First-principles data

tetragonal intermetallic TaCuGa [I4/mmm, no. 139] by r2SCAN meta-GGA -> interband ε2 at 0.5 eV 50, interband ε2 at 0.75 eV 35, interband ε2 at 1 eV 23, interband ε2 at 1.25 eV 20, interband ε2 at 1.5 eV 19, interband ε2 at 2 eV 18
rhombohedral intermetallic TaRu3 [R-3m, no. 166] by r2SCAN meta-GGA -> interband ε2 at 3 eV 30, interband ε2 at 5 eV 12
tetragonal Li2Mg2RuPdSn2 [P-4m2, no. 115] by r2SCAN meta-GGA -> interband ε2 at 3 eV 9.0, interband ε2 at 5 eV 7.8
orthorhombic Ce [Cmcm, no. 63] by r2SCAN meta-GGA -> interband ε2 at 3 eV 22, interband ε2 at 5 eV 7.3
tetragonal intermetallic NbRhGa2 [P4/mmm, no. 123] by r2SCAN meta-GGA -> interband ε2 at 3 eV 16, interband ε2 at 5 eV 8.7
tetragonal intermetallic MgPtZn2 [I4/mmm, no. 139] by r2SCAN meta-GGA -> interband ε2 at 3 eV 15, interband ε2 at 5 eV 6.4
Fe2Ge [P-3m1] by r2SCAN meta-GGA -> interband ε2 at 0.5 eV 53, interband ε2 at 0.75 eV 43, interband ε2 at 1 eV 28, interband ε2 at 1.25 eV 19, interband ε2 at 1.5 eV 21, interband ε2 at 2 eV 21
Zn3Ga3Al [R-3] by r2SCAN meta-GGA -> interband ε2 at 3 eV 6.8, interband ε2 at 5 eV 1.1
MgCu2Al [Fm-3m] by r2SCAN meta-GGA -> interband ε2 at 0.5 eV 20, interband ε2 at 0.75 eV 7.9, interband ε2 at 1 eV 11, interband ε2 at 1.25 eV 10, interband ε2 at 1.5 eV 7.7, interband ε2 at 2 eV 36
CaAg2Ge2 [I4/mmm] by r2SCAN meta-GGA -> interband ε2 at 0.5 eV 22, interband ε2 at 0.75 eV 22, interband ε2 at 1 eV 21, interband ε2 at 1.25 eV 11, interband ε2 at 1.5 eV 7.8, interband ε2 at 2 eV 11
Pt2PdIn [I-4m2] by r2SCAN meta-GGA -> interband ε2 at 0.5 eV 42, interband ε2 at 0.75 eV 33, interband ε2 at 1 eV 27, interband ε2 at 1.25 eV 30, interband ε2 at 1.5 eV 34, interband ε2 at 2 eV 22
orthorhombic intermetallic La2Ni4Ga5 [Fmmm, no. 69] by r2SCAN meta-GGA -> interband ε2 at 0.5 eV 78, interband ε2 at 0.75 eV 43, interband ε2 at 1 eV 26, interband ε2 at 1.25 eV 21, interband ε2 at 1.5 eV 19, interband ε2 at 2 eV 17
orthorhombic intermetallic La3GaSn6 [Cmmm, no. 65] by r2SCAN meta-GGA -> interband ε2 at 3 eV 14, interband ε2 at 5 eV 8.5
orthorhombic intermetallic Zr2NiPt [Amm2, no. 38] by r2SCAN meta-GGA -> interband ε2 at 0.5 eV 69, interband ε2 at 0.75 eV 57, interband ε2 at 1 eV 43, interband ε2 at 1.25 eV 33, interband ε2 at 1.5 eV 26, interband ε2 at 2 eV 19
hexagonal FrNbTe3 (francium niobium telluride) [P6_3mc, no. 186] by r2SCAN+rVV10 -> interband ε2 at 3 eV 8.6, interband ε2 at 5 eV 6.1
tetragonal InGa2Ge2 (indium gallium germanide) [I4/mmm, no. 139] by r2SCAN meta-GGA -> interband ε2 at 0.5 eV 22, interband ε2 at 0.75 eV 38, interband ε2 at 1 eV 61, interband ε2 at 1.25 eV 63, interband ε2 at 1.5 eV 51, interband ε2 at 2 eV 45
tetragonal intermetallic PdInGa4 [I4/mcm, no. 140] by r2SCAN meta-GGA -> interband ε2 at 0.5 eV 76, interband ε2 at 0.75 eV 74, interband ε2 at 1 eV 81, interband ε2 at 1.25 eV 63, interband ε2 at 1.5 eV 56, interband ε2 at 2 eV 32
hexagonal HfI3 (hafnium iodide) [P6_3/mcm, no. 193] by r2SCAN+rVV10 -> interband ε2 at 3 eV 0.81, interband ε2 at 5 eV 3.1
orthorhombic HfNb2Ru5B2 (hafnium niobium ruthenium boride) [Cmmm, no. 65] by r2SCAN meta-GGA -> interband ε2 at 3 eV 32, interband ε2 at 5 eV 16
La2Pd3Ga4Ge [P-4m2] by r2SCAN meta-GGA -> interband ε2 at 3 eV 8.9, interband ε2 at 5 eV 7.4
monoclinic intermetallic Mo2Ni6Rh [C2/m, no. 12] by r2SCAN meta-GGA -> interband ε2 at 3 eV 23, interband ε2 at 5 eV 6.4
cubic intermetallic RhBi3 [Im-3, no. 204] by r2SCAN+rVV10 -> interband ε2 at 3 eV 15, interband ε2 at 5 eV 6.2
orthorhombic intermetallic Sr4AgGa3 [Pmm2, no. 25] by r2SCAN meta-GGA -> interband ε2 at 3 eV 6.0, interband ε2 at 5 eV 4.0
L21 Ni2VGa by r2SCAN meta-GGA -> interband ε2 at 3 eV 22, interband ε2 at 5 eV 7.4
tetragonal CaPd2PtB (calcium palladium platinum boride) [P4/mmm, no. 123] by r2SCAN meta-GGA -> interband ε2 at 3 eV 8.0, interband ε2 at 5 eV 4.1
orthorhombic intermetallic Y3Zn9Ga2 [Immm, no. 71] by r2SCAN meta-GGA -> interband ε2 at 3 eV 13, interband ε2 at 5 eV 7.8
cubic intermetallic VCoIrZn [F-43m, no. 216] by r2SCAN meta-GGA -> interband ε2 at 3 eV 23, interband ε2 at 5 eV 10
tetragonal intermetallic Sc5Mg2Ir2In [P4/mbm, no. 127] by r2SCAN meta-GGA -> interband ε2 at 3 eV 12, interband ε2 at 5 eV 9.3
CaLaCuAl [F-43m] by r2SCAN meta-GGA -> interband ε2 at 0.5 eV 36, interband ε2 at 0.75 eV 32, interband ε2 at 1 eV 24, interband ε2 at 1.25 eV 17, interband ε2 at 1.5 eV 15, interband ε2 at 2 eV 21
cubic intermetallic TaNb6Sn [Pm-3, no. 200] by r2SCAN meta-GGA -> interband ε2 at 3 eV 17, interband ε2 at 5 eV 11
SrPF [Cmcm] by r2SCAN meta-GGA -> interband ε2 at 3 eV 0.22, interband ε2 at 5 eV 4.4
tetragonal intermetallic ZrTa4Mo5 [P4/mmm, no. 123] by r2SCAN meta-GGA -> interband ε2 at 0.5 eV 80, interband ε2 at 0.75 eV 39, interband ε2 at 1 eV 32, interband ε2 at 1.25 eV 31, interband ε2 at 1.5 eV 17, interband ε2 at 2 eV 16